At the r2SCAN+rVV10 level, Sr6AsP2N (P21/c) shows a bulk modulus of 44 GPa.
According to r2SCAN with HSE06 band edges, a film of MoAl₅ on 6H-SiC(0001) (remark: this method failed its lab check) has an electron barrier of 1.23 eV and a hole barrier of 1.68 eV.
At the r2SCAN level, Co₃NNi (Pm3̄m, no. 221) shows a bulk modulus of 213 GPa.
At the r2SCAN with HSE06 band edges level, Sr vacancy in Sr3P14 (P21/c) (site 4e at 0.2 0.16 0.39, in the growth that favours it most) (remark: further charges may be stable) shows a formation energy with Fermi level in mid gap of 1.66 eV.
According to r2SCAN, Rh5Ir3 (P4/mmm) has a magnetic moment of 0.00 μB/atom.
According to r2SCAN+rVV10, Br₄I₂Rb₂Rh (Fmmm, no. 69) has a volume of 32.6 Å³/atom.
According to r2SCAN, amorphous BSiOx (B:Si = 52:48) (remark: a learned potential made the glass) has a static dielectric constant of 3.669.
According to r2SCAN, Al₇Pd₂Y₃ (R3̄m, no. 166) has a shear modulus of 65.5 GPa, a Young's modulus of 161 GPa, a Poisson ratio of 0.23, a density of 4.92 g/cm³, a hydrostatic bulk modulus of 99.7 GPa and a universal anisotropy index of 0.03.
According to HSE06, neutral antisite copper on the gallium sublattice (next to 6 Cu) in Cu₃Ga₂Hf₂Ni (P3m1, no. 156) (32-atom cell, chemical potentials of the pure elements) (remark: doubtful: it includes the strain energy of another functional's geometry) has a formation energy of 1.12 eV.
According to r2SCAN, CrNa₂PuS₄ (P2/m, no. 10) has a plasma frequency of 0.27 eV, a rms Fermi velocity of 1.26 ×10⁵ m/s, a resistivity times mean free path of 987 ×10⁻¹⁶ Ω m², a lowest plasma frequency of 0.04 eV, a highest plasma frequency of 0.39 eV and a resistivity times mean free path along best axis of 506 ×10⁻¹⁶ Ω m².
At the r2SCAN+rVV10, averaged at 300 K level, InGa3(BO3)4 (R32) shows a mean hole mass of 5.19 mₑ.
At the r2SCAN with the coupling to phonons level, CuNdRh (Pnma, no. 62) (spin-orbit: if heavy) shows a Sommerfeld coefficient γ in r2SCAN, with any correction for spin-orbit coupling of 3.65 mJ/(mol K²).
At the r2SCAN and r2SCAN+rVV10 level, Y7CoI12 (R-3) shows a static dielectric constant of 10.5.
At the HSE06 + spin-orbit coupling level, holes in YInS2 (R3m) shows a Seebeck coefficient at 900 K (doping 1e+18 per cm³) of 512 μV/K, a Seebeck coefficient at 900 K (doping 1e+19 per cm³) of 316 μV/K and a Seebeck coefficient at 900 K (doping 1e+20 per cm³) of 141 μV/K.
At the r2SCAN level, Hg₂Na (P6/mmm, no. 191) shows a unscreened plasma energy of free electrons of 6.48 eV, a least unscreened plasma energy over polarisations of 5.89 eV, a lowest plasmon of 2.49 eV, a width of clear window above plasmon of 0.32 eV, a plasmonic quality −ε1/ε2 at 633 nm of 0.24 and a sunlight absorbed by an opaque piece of 32 %.
At the r2SCAN with HSE06 band edges level, a chlorine-for-sulfur substitution in AuGaS₂ (Cc, no. 9) (Wyck. 4a, frac. coords. 0.26 0.17 0.77, most defect-favoring growth limit) (remark: further charges may be stable) shows a formation energy with Fermi level in mid gap of 1.74 eV.
At the r2SCAN+U+rVV10 level, Br₈Co₂PdRb (P1̄, no. 2) shows a volume of 28.7 Å³/atom.
At the HSE06 level, BiI₆MnRb (P312, no. 149) shows a theoretical least direct gap of 3.46 eV and a theoretical band gap with spin-orbit coupling of 2.42 eV.
At the r2SCAN level, a (3 1 0) slab of SrZrF₆ (strontium hexafluorozirconate) (Cmme, no. 67) shows a surface energy of 0.60 J/m2.
According to r2SCAN+rVV10 with HSE06 band edges, an iron-for-tellurium substitution in Se₂Te (R3̄m, no. 166) (remark: further charges may be stable) has a transition level above valence band (+1/-1) of 0.12 eV and a transition level below conduction band (+1/-1) of 0.28 eV.
According to r2SCAN, KBa2Bi2O7 (I4mm) has a formation energy of -1.90 eV/atom.
At the r2SCAN level, Cu₄Si₄Yb₃ (Immm, no. 71) shows a states at the Fermi level per eV per atom of its element (Yb 5d) of 0.41, a states at the Fermi level per eV per atom of its element (Yb 4f) of 3.45, a states at the Fermi level per eV per atom of its element (Cu 3d) of 0.15 and a states at the Fermi level per eV per atom of its element (Si 3p) of 0.40.
According to HSE06, CaF₁₈NOP₃ (P3, no. 143) has a theoretical least direct gap of 5.09 eV.
At the r2SCAN+rVV10 shifted to the HSE06 gap level, Cl₄GdRb (P2/c, no. 13) shows an onset of direct absorption at 1 per μm of 6.27 eV, a theoretical onset above band gap of 0.17 eV, an onset of direct absorption at 10 per μm of 7.62 eV, a direct absorption at 589 nm of 0.00 per μm and an efficiency of an ideal solar cell 0.5 μm thick by direct absorption of 0.0 %.
According to r2SCAN, Fe15Si (Pm-3m) has a volume of 11.6 Å³/atom.
According to r2SCAN, tetragonal sodium tantalate has a magnetic moment of 0.00 μB/atom.
At the r2SCAN level, BaN₄Ta₂ (Cc, no. 9) shows a refractive indices for light polarised (at θ = 62° from z and φ = 180° from x) of 2.184, a refractive indices for light polarised (along b) of 2.315 and a refractive indices for light polarised (at θ = 28° from z and φ = 0° from x) of 2.332.
According to r2SCAN+rVV10, platinum manganese (110) [P4/mmm] on a copper(I) sulfide (100) [P4₃2₁2] substrate (remark: this method failed a lab check: work of separation) has a work of separation of 2.14 J/m².
According to r2SCAN, the Mössbauer signal from 121Sb nuclei in In₂Pd₅Sb (I4/mmm, no. 139) has an isomer shift against InSb (Sb) of 0.14 mm/s, a quadrupole coupling (Sb) of -2.50 mm/s, a field gradient Vzz (Sb) of 5.71 ×10²¹ V/m² and a field gradient's asymmetry (Sb) of 0.00.
According to r2SCAN, Hf(CN2)2 (Pbcn) has a volume of 16.1 Å³/atom.
At the r2SCAN level, Cl₂F₂H₂Sr₂Yb (Cmce, no. 64) shows a magnetic moment of 0.00 μB/atom.
According to r2SCAN+rVV10, (C4H6O4)(CH4ON2) (C2/c) has a shear modulus of 8 GPa and a Young's modulus of 22 GPa.